Calculated properties

- Heusler Co2TiSn: LAK net magnetic moment 2.0 μB/formula unit
- Li5SbO5 (C2/m): r2SCAN magnetic moment 0.00 μB/formula unit
- MgGa2SnN4 (I-42m): r2SCAN+rVV10 net moment 0.00 μB/formula unit
- Co3AsTe4 (I-42m): rev-vdW-DF2+SOC (remark: another spin order may be lower) net magnetic moment 4.08 μB per formula unit